Calculated properties

RaMn(CO3)F2 [P63/m]
functional: r²SCAN+U
n(F 2p) per atom summed over filled states: 5.8
F 2p-band center vs. VBM (occupied states): -3.82 eV

PaOSeI [R3m]
functional: r²SCAN+rVV10
n(Pa 6d) per atom summed over filled states: 2.0
Pa 6d-band center vs. VBM (occupied states): -3.90 eV
n(Pa 5f) per atom summed over filled states: 1.6
Pa 5f-band center vs. VBM (occupied states): -2.34 eV
n(O 2p) per atom summed over filled states: 4.5
O 2p-band center vs. VBM (occupied states): -4.80 eV

Ca2HfTaAs4 [P2/m]
functional: DFT (r2SCAN)
n(Hf 5d) per atom summed over filled states: 2.9
n(Ta 5d) per atom summed over filled states: 3.8
occupied Ta 5d band center relative to the Fermi level: -3.23 eV
n(As 4s) per atom summed over filled states: 1.6
occupied As 4s band center relative to the Fermi level: -11.21 eV
n(As 4p) per atom summed over filled states: 4.2

S6Sc2TeTl2 [C2/m]
functional: r²SCAN+rVV10
n(Tl 6s) per atom summed over filled states: 1.9
Tl 6s-band center vs. VBM (occupied states): -4.37 eV
n(Tl 6p) per atom summed over filled states: 0.9
n(Sc 3d) per atom summed over filled states: 1.6
n(Te 5s) per atom summed over filled states: 1.9
Te 5s-band center vs. VBM (occupied states): -11.19 eV

Mg5MoRh6 [Immm]
functional: DFT (r2SCAN)
n(Mo 4d) per atom summed over filled states: 5.0
occupied Mo 4d band center relative to the Fermi level: -3.62 eV
n(Rh 4d) per atom summed over filled states: 8.7
occupied Rh 4d band center relative to the Fermi level: -2.39 eV

CuNbPd [P-6m2]
functional: DFT (r2SCAN)
n(Nb 4d) per atom summed over filled states: 4.3
occupied Nb 4d band center relative to the Fermi level: -2.20 eV
n(Pd 4d) per atom summed over filled states: 9.2
occupied Pd 4d band center relative to the Fermi level: -3.50 eV
n(Cu 3d) per atom summed over filled states: 9.7
occupied Cu 3d band center relative to the Fermi level: -2.91 eV

shandite-type Pb2Rh3Se2
functional: DFT (r2SCAN)
n(Rh 4d) per atom summed over filled states: 8.3
occupied Rh 4d band center relative to the Fermi level: -2.49 eV
n(Pb 6s) per atom summed over filled states: 1.7
occupied Pb 6s band center relative to the Fermi level: -8.62 eV
n(Pb 6p) per atom summed over filled states: 2.1
occupied Pb 6p band center relative to the Fermi level: -3.54 eV

Ag2C4N4S4Zn [C2/c]
functional: DFT (r2SCAN)
n(Ag 4d) per atom summed over filled states: 9.9
Ag 4d-band center vs. VBM (occupied states): -2.48 eV
n(Zn 3d) per atom summed over filled states: 9.9
Zn 3d-band center vs. VBM (occupied states): -5.47 eV
n(C 2p) per atom summed over filled states: 2.1
C 2p-band center vs. VBM (occupied states): -4.45 eV

FeSn6Y2 [Cmmm]
functional: DFT (r2SCAN)
n(Sn 5p) per atom summed over filled states: 2.7
occupied Sn 5p band center relative to the Fermi level: -2.96 eV

Rh3RuV2 [P2/m]
functional: DFT (r2SCAN)
n(V 3d) per atom summed over filled states: 3.8
occupied V 3d band center relative to the Fermi level: -1.99 eV
n(Ru 4d) per atom summed over filled states: 7.2
occupied Ru 4d band center relative to the Fermi level: -3.00 eV
n(Rh 4d) per atom summed over filled states: 8.2
occupied Rh 4d band center relative to the Fermi level: -3.21 eV

Ce3Pb2PdPt2Tl [Amm2]
functional: DFT (r2SCAN)
n(Pb 6s) per atom summed over filled states: 1.5
occupied Pb 6s band center relative to the Fermi level: -8.97 eV
n(Pb 6p) per atom summed over filled states: 2.6
occupied Pb 6p band center relative to the Fermi level: -2.62 eV

PdSnTe [Pca2_1]
functional: DFT (r2SCAN)
n(Pd 4d) per atom summed over filled states: 9.2
occupied Pd 4d band center relative to the Fermi level: -3.39 eV
n(Sn 5s) per atom summed over filled states: 1.6
occupied Sn 5s band center relative to the Fermi level: -6.91 eV
n(Sn 5p) per atom summed over filled states: 2.3
occupied Sn 5p band center relative to the Fermi level: -2.88 eV

C3Ge3Mo2Ti4 [C2/c]
functional: DFT (r2SCAN)
n(Ge 4p) per atom summed over filled states: 2.8
occupied Ge 4p band center relative to the Fermi level: -3.48 eV
n(C 2p) per atom summed over filled states: 3.3
occupied C 2p band center relative to the Fermi level: -4.42 eV

CdCl5K2Li [Cmc2_1]
functional: r²SCAN+rVV10
n(K 3p) per atom summed over filled states: 6.0
K 3p-band center vs. VBM (occupied states): -10.99 eV
n(Cd 4d) per atom summed over filled states: 10
Cd 4d-band center vs. VBM (occupied states): -6.48 eV
n(Cl 3p) per atom summed over filled states: 5.7
Cl 3p-band center vs. VBM (occupied states): -1.07 eV

CsO8PtS2 [P-1]
functional: DFT (r2SCAN)
n(O 2p) per atom summed over filled states: 4.8
O 2p-band center vs. VBM (occupied states): -3.53 eV

Cl3LiTl2 [Pnma]
functional: r²SCAN+rVV10
n(Tl 6s) per atom summed over filled states: 1.9
Tl 6s-band center vs. VBM (occupied states): -3.36 eV
n(Tl 6p) per atom summed over filled states: 0.8
n(Cl 3p) per atom summed over filled states: 5.5
Cl 3p-band center vs. VBM (occupied states): -2.19 eV